Calculated properties

* quadruple perovskite DyCu3Mn4O12: r²SCAN+U cell volume V (40 atoms) 382.0 Å³
* Pd9Cu2In in P4/mmm: r²SCAN unit cell volume (Z = 1) 176.9 Å³
* Y2Cu8Al3Ga intermetallic in P-4m2, No. 115: r²SCAN cell volume 205.7 Å³, number of formula units Z 1
* Ru3PtAl4 intermetallic in Pmmm, No. 47: HSE12s volume of the conventional unit cell (8 atoms) 105.5 Å³
* strontium stannate in Imma, No. 74: r²SCAN+D3(BJ)-ATM unit-cell volume 263.6 Å³, number of formula units Z 4
* SrPbFeBiO6 in F-43m: PBEsol+U (remark: not the ground state; doubtful) cell volume (Z = 4) 530.6 Å³, volume per atom 13.27 Å³
* Co2Mn3SbO8 in R-3m, No. 166: PBE+U conventional cell volume (hexagonal axes) 506.5 Å³, number of formula units Z 3
* CaCu5 intermetallic in P6/mmm, No. 191: PET-OMAD-S (machine-learned potential) unit-cell volume (Z = 1) 86.90 Å³, volume per atom 14.48 Å³
* Ba2Cd4InSi3 (barium cadmium indium silicide) in P-4m2, No. 115: PET-OMat-S (machine-learned potential) volume of the conventional unit cell 259.5 Å³, number of formula units Z 1
* NaAg4Sb2 (sodium silver antimonide) in R-3m, No. 166: PET-MAD-S 1.6 (machine-learned potential) unit cell volume (hexagonal axes, Z = 3) 470.3 Å³, volume per atom 22.39 Å³
* PdAuF6 (palladium gold fluoride) in P-1, No. 2: r²SCAN+rVV10 unit cell volume (8 atoms) 105.2 Å³
* La3Al5SnO14 in P321: HSE cell volume V 291.7 Å³, number of formula units Z 1
* RhZnSn in F-43m: r²SCAN cell volume 224.4 Å³, number of formula units Z 4
* Li2Cd2NAs in R3m, No. 160: GGA-PBEsol cell volume (hexagonal axes, 18 atoms) 292.6 Å³
* Sc2Co5GaSi2 in P4/mbm: r²SCAN cell volume 263.0 Å³, number of atoms in the cell 20
* K3PaNp2O9 (potassium protactinium neptunium oxide) in P-3m1, No. 164: r²SCAN cell volume V 239.2 Å³, number of atoms in the cell 15, volume per atom 15.95 Å³
* Ca5In2As6 (calcium indium arsenide) in Pbam, No. 55: r²SCAN unit cell volume (26 atoms) 659.9 Å³
* Ti2PtSe6 (titanium platinum selenide) in P-31m, No. 162: vdW-DF2 unit cell volume (9 atoms) 226.8 Å³
* Mo2SbS2 in P2_1/m, No. 11: r²SCAN volume of the unit cell (Z = 2) 192.0 Å³
* Pb5Si3 (lead silicide) in R3m, No. 160: PET-OMat-S (machine-learned potential) unit cell volume (hexagonal axes, Z = 3) 811.5 Å³
* LuVO3 (lutetium vanadium oxide) in Pm-3m, No. 221: PET-OMat-S (machine-learned potential) unit cell volume 57.66 Å³, number of atoms in the cell 5
* CdAlSbTe in R3m, No. 160: r²SCAN unit cell volume (hexagonal axes) 385.1 Å³, number of formula units Z 3
* CuAuAgIn intermetallic in P4_2/mmc, No. 131: SevenNet-0 (machine-learned potential) cell volume V (Z = 2) 139.6 Å³
* CoCu3 intermetallic in R-3m, No. 166: vdW-DF2 conventional cell volume (hexagonal axes) 152.4 Å³, number of atoms in the cell 12
* RaPdCl6 (radium palladium chloride) in R-3m, No. 166: r²SCANh cell volume (hexagonal axes, Z = 3) 632.8 Å³, volume per atom 26.37 Å³
* Ba2ZrTiO6 in Pmm2: rigid-ion Morse (force field) (remark: doubtful) conventional cell volume 138.5 Å³, number of atoms in the cell 10
* MnCoGe (manganese cobalt germanide) in P-62m, No. 189: r²SCAN volume of the conventional unit cell (9 atoms) 118.2 Å³
* Nb2MoSiGe in Pmc2_1, No. 26: r²SCAN unit-cell volume (10 atoms) 157.7 Å³
* TcPtO4 (technetium platinum oxide) in P2_1/c, No. 14: GGA-PBEsol cell volume 128.9 Å³, number of formula units Z 2
* BeAlB4 (beryllium aluminum boride) in Cmcm, No. 63: rev-vdW-DF2 volume of the conventional unit cell 194.2 Å³, number of formula units Z 4
* Cs2(HTe)(SeH) in Pm, No. 6: r²SCAN+rVV10 unit-cell volume (6 atoms) 209.9 Å³, volume per atom 34.98 Å³
* Sn3SiO8 in Immm, No. 71: GGA-PBEsol volume of the unit cell 265.2 Å³, number of formula units Z 2